First-principles data

With hybrid DFT (HSE06), we obtain for a Si-for-Ge substitution complexed with a Si-for-Ge substitution (Si_Ge–Si_Ge) in alpha-quartz GeO2 in P3_121 a complex binding energy for Fermi level at the host's own trapped hole's level (> 0 is attractive) of 0.00 eV, a complex binding energy for EF = Ev + Eg/2 (> 0 is attractive) of 0.00 eV, a complex binding energy for n-type limit, EF = Ec (> 0 is attractive) of 0.00 eV and a complex binding energy for neutral defects (> 0 is attractive) of 0.00 eV.
Calculations on a Hf-for-Al substitution complexed with a Hf-for-Al substitution (Hf_Al–Hf_Al) in corundum (Al2O3) with hybrid DFT (HSE06) yield a complex binding energy for p-type limit, EF = Ev (> 0 is attractive) of -0.36 eV, a complex binding energy for EF = Ev + Eg/2 (> 0 is attractive) of -0.36 eV and a complex binding energy for neutral defects (> 0 is attractive) of 1.72 eV.
Calculations on a B-for-Mg substitution complexed with a Sc-for-Mg substitution (B_Mg–Sc_Mg) in MgO with hybrid DFT (HSE06) (remark: B_Mg–Sc_Mg(-2) has rearranged away from the named sites; some electrons of B_Mg(-2) may be the host's own) yield a complex binding energy for B_Mg²⁻ + Sc_Mg⁰ -> (B_Mg-Sc_Mg)²⁻ (> 0 is attractive) of 1.52 eV.
Calculations on a C-for-N substitution complexed with an Al vacancy (C_N–V_Al) in AlN with hybrid DFT (HSE06) (remark: C_N–v_Al can rearrange into a lower defect; v_Al can rearrange into a lower defect) yield a complex binding energy for C_N⁻ + V_Al⁻ -> (C_N-V_Al)²⁻ (> 0 is attractive) of 0.64 eV and a complex binding energy for C_N⁻ + V_Al²⁻ -> (C_N-V_Al)³⁻ (> 0 is attractive) of -0.13 eV.
Calculations on a zinc divacancy (V_Zn–V_Zn) in monoclinic InGaZnO4 in P2/m (ordered arrangement of the alloy atoms) with PBE0 (remark: v_Zn–v_Zn(-4) may not be converged; v_Zn–v_Zn can rearrange into a lower defect) yield a complex binding energy for V_Zn²⁻ + V_Zn²⁻ -> (V_Zn-V_Zn)⁴⁻ (> 0 is attractive) of -1.26 eV.
Calculations on a Sn substitutional complexed with interstitial H (Sn_Ge–H_i) in Ge with hybrid DFT (HSE06) yield a complex binding energy for Sn_Ge⁰ + H_i⁺ -> (Sn_Ge-H_i)⁺ (> 0 is attractive) of -0.04 eV and a complex binding energy for Sn_Ge⁰ + H_i⁻ -> (Sn_Ge-H_i)⁻ (> 0 is attractive) of 0.05 eV.
Calculations on La on Hf's site next to Sr on Hf's site in monoclinic HfO2 in P21/c with DFT (r2SCAN) yield a complex binding energy for La_Hf⁻ + Sr_Hf²⁻ -> (La_Hf-Sr_Hf)³⁻ (> 0 is attractive) of -0.24 eV.
Calculations on an As-for-Si substitution complexed with a Zr-for-Si substitution (As_Si–Zr_Si) in alpha-quartz SiO2 in P3_221 with hybrid DFT (HSE06) yield a complex binding energy for p-type limit, EF = Ev (> 0 is attractive) of 0.25 eV, a complex binding energy for EF = Ev + Eg/2 (> 0 is attractive) of 0.25 eV and a complex binding energy for neutral defects (> 0 is attractive) of 0.36 eV.